Formula & Space group & System & Method & Remark & Result & experimental value \\
\hline
cubic Laves phase Fe$_{2}$Np & - & - & DFT (r2SCAN) & - & crystal density 12.3 g cm⁻³ & - \\
Gd$_{2}$La$_{6}$O$_{11}$ & P$\bar{3}$m1 & - & DFT (r2SCAN) & - & crystal density 6.72 g cm⁻³; decomposition energy (negative if stable) 25 meV per atom; cohesion energy 6.85 eV/atom & - \\
Pt$_{3}$Pb$_{2}$O$_{8}$ & R$\bar{3}$m & - & DFT (r2SCAN) & - & crystal density 9.73 g cm⁻³; decomposition energy (negative if stable) 50 meV per atom; cohesion energy 4.32 eV/atom & - \\
AlAu$_{3}$Na$_{4}$ & R3m & - & DFT (r2SCAN) & - & crystal density 7.51 g cm⁻³; decomposition energy (negative if stable) 116 meV per atom; cohesion energy 2.51 eV/atom; Fermi-level density of states 0.41 per eV per atom & - \\
Bi$_{12}$LaSr$_{15}$Br$_{4}$ & I4/mmm & - & r²SCAN+rVV10 & - & crystal density 5.91 g cm⁻³; decomposition energy (negative if stable) 130 meV per atom; cohesion energy 3.42 eV/atom; Fermi-level density of states 0.51 per eV per atom & - \\
SnIn$_{3}$Rh$_{3}$ & P2$_{1}$/m & - & DFT (r2SCAN) & - & crystal density 9.98 g cm⁻³; decomposition energy (negative if stable) 4 meV per atom; cohesion energy 4.32 eV/atom; Fermi-level density of states 0.28 per eV per atom & - \\
CuLiNaOF$_{2}$ & P$\bar{1}$ & - & DFT (r2SCAN) & - & crystal density 4.02 g cm⁻³; decomposition energy (negative if stable) 54 meV per atom & - \\
VTaSbTe$_{6}$ & P1 & - & r²SCAN+rVV10 & - & crystal density 7.00 g cm⁻³; decomposition energy (negative if stable) 44 meV per atom; cohesion energy 3.78 eV/atom; Fermi-level density of states 0.21 per eV per atom & - \\
PtCo$_{3}$ & Amm2 & - & DFT (r2SCAN) & - & crystal density 12.86 g cm⁻³; decomposition energy (negative if stable) 64 meV per atom; cohesion energy 5.02 eV/atom; Fermi-level density of states 0.73 per eV per atom & - \\
Ca$_{2}$Sr$_{2}$P$_{2}$O & I4/mmm & - & DFT (r2SCAN) & - & crystal density 3.37 g cm⁻³; decomposition energy (negative if stable) -78 meV per atom; cohesion energy 4.41 eV/atom & - \\
SnTe$_{2}$ & P$\bar{3}$m1 & - & r²SCAN+rVV10 & - & crystal density 6.41 g cm⁻³; cohesion energy 2.97 eV/atom; Fermi-level density of states 0.322 per eV per atom & - \\
MnHf$_{2}$Si$_{2}$ & P4/mbm & - & DFT (r2SCAN) & - & crystal density 9.51 g cm⁻³; decomposition energy (negative if stable) 53 meV per atom; cohesion energy 5.78 eV/atom; Fermi-level density of states 0.42 per eV per atom & - \\
LaTiAs & P4/nmm & - & DFT (r2SCAN) & - & crystal density 6.383 g cm⁻³; average distance from each atom to its closest neighbor 2.824 angstrom; unit-cell parameter a 4.062 angstrom; lattice constant c 8.253 angstrom; ⟨d⟩ from the Ti site to its 8 NNs 2.783 angstrom & - \\
Co8Fe4AlSi3 & Pm-3m & -1.5% biaxial strain in the (001) plane & DFT (PBEsol) & - & crystal density 7.827 g cm⁻³; average distance from each atom to its closest neighbor 2.388 angstrom; minimum first-shell distance around Fe 2.371 angstrom; maximum first-shell Fe–neighbour separation r$_{max}$ 2.419 angstrom; relative change in the (001) interplanar spacing 2.229 % & - \\
PbCsF$_{3}$ & P4mm & - & r²SCAN+rVV10 & - & crystal density 6.03 g cm⁻³; cohesion energy 4.04 eV/atom & PbCsF3 (Pm-3m): density 6 g/cm³ \\
CaCu5-type YCu5 & P6/mmm & - & DFT (r2SCAN) & - & crystal density 7.74 g cm⁻³; decomposition energy (negative if stable) -34 meV per atom; cohesion energy 4.13 eV/atom; Fermi-level density of states 0.47 per eV per atom & - \\
Sb$_{4}$Se$_{5}$S & P2$_{1}$/m & - & r²SCAN+rVV10 & - & crystal density 5.52 g cm⁻³; decomposition energy (negative if stable) 0 meV per atom; cohesion energy 3.07 eV/atom & - \\
SmFeSn & P4/nmm & - & DFT (PBEsol) & - & crystal density 7.946 g cm⁻³; average distance from each atom to its closest neighbor 2.817 angstrom; unit-cell parameter a 4.316 angstrom; lattice constant c 7.288 angstrom; ⟨d⟩ from the Sn site to its 4 NNs 2.637 angstrom & - \\
non-crystalline Ge$_{0.24}$Si$_{0.16}$Sb$_{0.15}$Te$_{0.45}$ & - & - & r²SCAN+rVV10 & a learned potential made the glass & mass per unit volume 5.113 g cm⁻³; E-modulus 28.170 GPa; mean number of nearest neighbours 2.977; average nearest-neighbor bond length 2.636 angstrom; formation energy 0.067 eV/atom & - \\
BaGaNbO5 & C2/c & - & DFT (r2SCAN) & - & crystal density 5.449 g cm⁻³; average distance from each atom to its closest neighbor 1.978 angstrom; unit-cell parameter a 7.076 angstrom; lattice parameter b 9.463 angstrom; lattice constant c 7.559 angstrom; lattice angle β of the conventional cell 113.8 deg & - \\
amorphous Y72Al15Hf13 oxide & - & - & r²SCAN+rVV10 & a learned potential made the glass & mass per unit volume 5.603 g cm⁻³; E-modulus 126.383 GPa; average cation coordination number 6.124; average nearest-neighbor bond length 2.216 angstrom; formation energy -3.752 eV/atom & - \\
a-Fe$_{0.77}$Si$_{0.07}$B$_{0.16}$ & - & - & DFT (r2SCAN) & a learned potential made the glass & mass per unit volume 7.145 g cm⁻³; mean number of nearest neighbours 12.195; average nearest-neighbor bond length 2.493 angstrom; formation energy -0.002 eV/atom & - \\
WVSi$_{2}$ & P2$_{1}$ & - & DFT (r2SCAN) & - & crystal density 8.76 g cm⁻³; decomposition energy (negative if stable) 102 meV per atom; cohesion energy 5.82 eV/atom; Fermi-level density of states 0.39 per eV per atom & - \\
Mg$_{2}$SeS$_{5}$ & C2/c & - & DFT (r2SCAN) & - & crystal density 2.895 g cm⁻³; average distance from each atom to its closest neighbor 2.338 angstrom; unit-cell parameter a 12.12 angstrom; lattice parameter b 6.460 angstrom; lattice constant c 8.662 angstrom; lattice angle β of the conventional cell 103.1 deg & - \\